Simulation summary

Li$_{2}$SnN$_{2}$ (P-3m1, no. 164) by MACE-MPA-0 (machine-learned potential) → unit cell volume 51.76 Å³, number of formula units Z 1
NaAlSnTe$_{3}$Se (P1, no. 1) by DFT-LDA → unit cell volume 227.5 Å³, number of formula units Z 1
TlNi$_{2}$Se$_{2}$ (I4/mmm, no. 139) by DFT (PBE) → unit cell volume (10 atoms) 206.0 Å³
MgZn4STe4 (I-4) by HSE06 hybrid DFT → unit cell volume 555.5 Å³, number of formula units Z 2, volume per atom 27.77 Å³
SrZn$_{2}$SnSi (I4mm, no. 107) by r2SCAN meta-GGA → unit cell volume 217.6 Å³, number of formula units Z 2
LuAgOS (I-4m2) by SevenNet-0 (machine-learned potential) → unit cell volume (Z = 4) 278.2 Å³
CsSrBi (P4/nmm, no. 129) by r2SCAN meta-GGA → unit cell volume 303.6 Å³, number of formula units Z 2
CaAgBi (P63mc) by r2SCAN+rVV10 → unit cell volume (Z = 2) 156.5 Å³, volume per atom 26.09 Å³
TiAlN$_{2}$ (P3m1, no. 156) by PET-OMat-S (machine-learned potential) → unit cell volume (Z = 1) 46.14 Å³
ZrMnGe (I4/mmm, no. 139) by DFT (PBEsol) → unit cell volume 190.6 Å³, number of formula units Z 4, volume per atom 15.89 Å³
Ti$_{8}$ON$_{4}$ (P-4m2, no. 115) by r2SCAN meta-GGA → unit cell volume (Z = 1) 149.6 Å³
NaLi$_{2}$VO$_{4}$ (I-42m, no. 121) by r2SCAN+rVV10 → unit cell volume 176.6 Å³, number of formula units Z 2